Computed values

With r2SCAN+D4, we obtain for CsV₃Se₂S in P2₁/m a volume of the unit cell of 338.9 Å³, a number of formula units Z of 2 and a volume per atom of 24.21 Å³.

With MACE-MPA-0+D3(BJ) (machine-learned potential), we obtain for InAl₅Sb₆ in P3m1 a volume of the unit cell (12 atoms) of 357.5 Å³.

Calculations on Ti3Ta6C7Br2 in P3m1 with r2SCAN yield a volume of the unit cell of 236.3 Å³ and a number of formula units Z of 1.

Calculations on Ba₂Rh₂GeSi in P4mm with r2SCAN+rVV10 yield a volume of the unit cell of 167.2 Å³, a number of atoms in the cell of 6 and a volume per atom of 27.87 Å³.

Calculations on CaCu3Ga2 in P6/mmm with r2SCAN yield a volume of the unit cell (6 atoms) of 95.52 Å³.

Calculations on BaAg₄In₄ in P4₂/nmc with r2SCAN yield a volume of the unit cell (Z = 2) of 442.1 Å³ and a volume per atom of 24.56 Å³.

Calculations on NaBa₃TaO₆ in R-3c with r2SCAN yield a volume of the unit cell (hexagonal axes, Z = 6) of 1096 Å³.

With PBE, we obtain for Lu₂Pd₂In in P4/mbm a volume of the unit cell of 214.4 Å³, a number of atoms in the cell of 10 and a volume per atom of 21.44 Å³.